First-principles data

Task: estimate the LDA result for TiMoAl6 [P4/mmm, tetragonal].
Answer: unit cell volume 118.2 Å³ and number of atoms in the cell 8

Q: What does optB86b-vdW give for cubic Laves phase NdIr2?
A: The unit cell volume is 446.4 Å³ and the number of atoms in the cell is 24.

Task: estimate the PET-MAD-S 1.6 (machine-learned potential) result for ZrNb5N6 [P-6m2, hexagonal].
Answer: unit cell volume 130.9 Å³ and number of formula units Z 1

Task: estimate the r²SCAN result for α-Zr [P63/mmc].
Answer: unit cell volume 47.01 Å³ and number of atoms in the cell 2

Task: estimate the HSE result for Al3Zn5P4 [Cm, monoclinic].
Answer: unit cell volume (24 atoms) 397.0 Å³

Task: estimate the optB88-vdW result for VCrB [Ima2, orthorhombic].
Answer: unit cell volume 119.1 Å³ and number of atoms in the cell 12

Task: estimate the PET-MAD-S 1.6 (machine-learned potential) result for Ti3VWSi3 [P6_322, hexagonal].
Answer: unit cell volume 234.8 Å³ and number of atoms in the cell 16

Task: estimate the MS0 result for TiCrP8 [C2, monoclinic] (remark: doubtful).
Answer: unit cell volume (Z = 2) 328.2 Å³

Q: What does HSE give for CaLi2Ga [Fm-3m]?
A: The unit cell volume (Z = 4) is 321.5 Å³.

Q: What does MACE-MPA-0 (machine-learned potential) give for NbTi2C2N [P3m1, trigonal]?
A: The unit cell volume (6 atoms) is 62.34 Å³ and the volume per atom is 10.39 Å³.

Task: estimate the SevenNet-0 (machine-learned potential) result for Lu2Pt8GaSb [R3m, rhombohedral].
Answer: unit cell volume (hexagonal axes, Z = 3) 662.3 Å³ and volume per atom 18.40 Å³

Task: estimate the HSE result for In18Mo2TeO36 [P-3, trigonal].
Answer: unit cell volume (Z = 1) 697.1 Å³

Q: What does r²SCAN give for gamma titanium aluminide?
A: The unit cell volume is 32.10 Å³ and the number of formula units Z is 1.

Q: What does GGA-PBEsol give for CuAl2Se3Cl [Cm, monoclinic]?
A: The unit cell volume is 329.2 Å³, the number of atoms in the cell is 14 and the volume per atom is 23.51 Å³.

Q: What does r2SCAN+rVV10 give for Bi4O2(SO4)S3 [P-1, triclinic]?
A: The unit cell volume (Z = 2) is 567.8 Å³.

Q: What does PET-OMat-S (machine-learned potential) give for zirconium monosulfide [P6_3/mmc, hexagonal]?
A: The unit cell volume (4 atoms) is 70.80 Å³.